Computed values

| formula | symmetry | theory | result |
|---|---|---|---|
| Ti3ZnAl3Si2 | P-62m, hexagonal | PBEsol | unit-cell volume 133.1 Å³; number of atoms in the cell 9; volume per atom 14.78 Å³ |
| LiZn2GaS4 | I-42m | HSE06 | unit-cell volume 320.2 Å³; number of formula units Z 2 |
| Ta2VC | P6_3/mmc, hexagonal | HSE06 | unit-cell volume 112.2 Å³; number of atoms in the cell 8; volume per atom 14.03 Å³ |
| LaRu2Al2B | P4/mmm, tetragonal | PET-MAD-S 1.6 (machine-learned potential) | unit-cell volume (Z = 1) 100.6 Å³ |
| LaAl3 | Pmmn, orthorhombic | rev-vdW-DF2 | unit-cell volume (8 atoms) 177.9 Å³ |
| SnGeC14 | P-42m, tetragonal | PET-OMat-S (machine-learned potential) | unit-cell volume 122.3 Å³; number of atoms in the cell 16; volume per atom 7.646 Å³ |
| Sr3Cr2O8 | R-3m, rhombohedral | r2SCAN+U | unit-cell volume (hexagonal axes, 39 atoms) 539.8 Å³ |
| BaTb2Rh3Ir3 | P-3m1, trigonal | r2SCAN | unit-cell volume 333.7 Å³; number of formula units Z 2; volume per atom 18.54 Å³ |